Simulation summary

- MgScGaO4 (R3m): SevenNet-l3i5 (machine-learned potential) unit cell volume (hexagonal axes) 243.6 Å³, number of formula units Z 3
- Rb2SnCl2Br4 (C2/m): DFT-PBEsol unit cell volume 575.5 Å³, number of formula units Z 2, volume per atom 31.97 Å³
- SrNa (#221): PBE+SOC unit cell volume 88.64 Å³, number of formula units Z 1
- Ga2Se5 (#87): r2SCAN+rVV10 unit cell volume (14 atoms) 340.8 Å³, volume per atom 24.34 Å³
- ZrGeO4 (I41/a): rigid-ion Morse (force field) unit cell volume 252.9 Å³, number of formula units Z 4, volume per atom 10.54 Å³
- Ti2TaCo3 (#74): DFT-r2SCAN unit cell volume (Z = 4) 314.0 Å³
- oxygen (#136): r2SCAN+D3(BJ)-ATM unit cell volume (4 atoms) 72.18 Å³, volume per atom 18.05 Å³
- NbIr3 (#221): DFT-PBE unit cell volume 60.26 Å³, number of formula units Z 1
- Co8Ni3 (#12): DFT-PBEsol unit cell volume 228.9 Å³, number of formula units Z 2
- Mg3GeO (#221): DFT-HSE06 unit cell volume 73.98 Å³, number of formula units Z 1
- Pt7Sb (Fm-3m): PET-OMAD-S (machine-learned potential) unit cell volume 500.3 Å³, number of atoms in the cell 32, volume per atom 15.63 Å³
- C4H12CuN2O4 (P21/c): rVV10 unit cell volume (46 atoms) 385.1 Å³, volume per atom 8.373 Å³
- B3P3N8 (#6): DFT-r2SCAN unit cell volume 115.9 Å³, number of formula units Z 1
- Ti2Nb3O7(PO4)3 (P2/c): DFT-r2SCAN unit cell volume (54 atoms) 628.0 Å³
- MnNi9Ge2 (P4/mmm): DFT-r2SCAN unit cell volume 133.2 Å³, number of atoms in the cell 12
- cesium bifluoride (#166): DFT-r2SCAN unit cell volume (hexagonal axes) 280.7 Å³, number of formula units Z 3